We ran r2SCAN meta-GGA on ordered K0.5Na2.5PO4 (space group P21) and found that its shear modulus is 19 GPa and its Young's modulus is 50 GPa.
We ran MS-B86bl on a (10-10) surface slab of MnNi5 (approximately 7 Å in thickness, {11-20}-oriented in the parent hexagonal frame, platinum in place of the outermost nickel) and found that its net magnetic moment is 1.09 μB per atom.